Calculated properties

When AlTiHf₂C [No. 123] is calculated with r2SCAN, the lightness (L*) is 74, the redness (a*) is -1, the color parameter b* is -6 and the colour coordinate C* (CIELAB) is 6.
We ran r2SCAN on MgHgSi2As4 [I-4] and found that its root-mean-square displacement of Mg along one axis at 0 K is 0.061 angstrom, its root-mean-square displacement of Hg along one axis at 0 K is 0.043 angstrom, its root-mean-square displacement of Si along one axis at 0 K is 0.049 angstrom and its root-mean-square displacement of As along one axis at 0 K is 0.042 angstrom.
We ran r2SCAN on Ti4GaC2P [P-6m2] and found that its imaginary part of the dielectric constant due to interband transitions at 0.5 eV is 33, its imaginary part of the dielectric constant due to interband transitions at 0.75 eV is 19, its imaginary part of the dielectric constant due to interband transitions at 1 eV is 16, its imaginary part of the dielectric constant due to interband transitions at 1.25 eV is 23, its imaginary part of the dielectric constant due to interband transitions at 1.5 eV is 22 and its imaginary part of the dielectric constant due to interband transitions at 2 eV is 18.
When Ca₈N [No. 225] is calculated with r2SCAN, the E_f is -0.25 eV/atom.
When GaInHfSc [No. 99] is calculated with r2SCAN, the imaginary part of the dielectric constant due to interband transitions at 0.5 eV is 48, the imaginary part of the dielectric constant due to interband transitions at 0.75 eV is 33, the imaginary part of the dielectric constant due to interband transitions at 1 eV is 26, the imaginary part of the dielectric constant due to interband transitions at 1.25 eV is 22, the imaginary part of the dielectric constant due to interband transitions at 1.5 eV is 17 and the imaginary part of the dielectric constant due to interband transitions at 2 eV is 18.
We ran HSE06 on CuI₂O₆ [No. 4] (remark: doubtful) and found that its calculated largest gap near EF is 3.517 eV.
When MoFr₃F₈ [No. 121] is calculated with r2SCAN+U, the NN Mo–F separation is 1.99 angstrom and the NN Fr–F separation is 3.00 angstrom.
When Sr₃SbP [No. 62] is calculated with r2SCAN+rVV10, the NN Sr–P separation is 2.96 angstrom and the NN Sr–Sb separation is 3.31 angstrom.
We ran r2SCAN with HSE06 band edges on V_Ag in alpha-silver aluminate and found that its (0/-1) defect level above the top of the valence band is 0.15 eV and its (0/-1) defect level below the bottom of the conduction band is 2.65 eV.
When Liᵢ in magnesium sulfide [No. 160] (defect formation energy minimized over growth conditions) is calculated with r2SCAN with HSE06 band edges, the formation energy for EF in the middle of the band gap is -0.52 eV.
When Ir₂NiLa₂ [No. 71] is calculated with r2SCAN, the average imaginary part of the interband relative permittivity (800–2500 nm) is 37.
We ran r2SCAN+rVV10 with HSE06 band edges on a P2₁/m hafnium triselenide (001)/C2/c yttrium niobate (010) heterostructure and found that its barrier height for holes going from HfSe₃ to YNbO₄ is 2.52 eV and its barrier height for electrons going from YNbO₄ to HfSe₃ is -1.83 eV.
When Pt₂Ir [No. 139] is calculated with PBEsol, the phonon contribution to the basal-plane electrical resistivity at 300 K is 11.48 μΩ cm, the phonon contribution to the c-axis resistivity at 300 K is 12.10 μΩ cm, the electron-phonon coupling strength λ is 0.631 and the mean free path le of conduction electrons at 300 K is 3.892 nm.
We ran r2SCAN+rVV10 on Ti₃Se₂S₄ [No. 156] and found that its reflectance at a wavelength of 450 nm is 26 %, its reflectance at a wavelength of 550 nm is 42 %, its reflectance at a wavelength of 633 nm is 42 % and its reflectance at a wavelength of 650 nm is 43 %.
We ran r2SCAN on In₄CoSr [No. 51] and found that its C11 is 101 GPa, its C12 is 37.9 GPa, its C13 is 25.9 GPa, its C22 is 84.5 GPa, its C23 is 35.4 GPa and its C33 is 80.6 GPa.
When USb₂O₆ [No. 12] (300 K) is calculated with r2SCAN+rVV10, the frequency at which the normalised accumulated lattice thermal conductivity for 100 nm crystallites reaches 50% is 70 cm^-1 and the frequency at which the normalised accumulated lattice thermal conductivity for 100 nm crystallites reaches 90% is 341 cm^-1.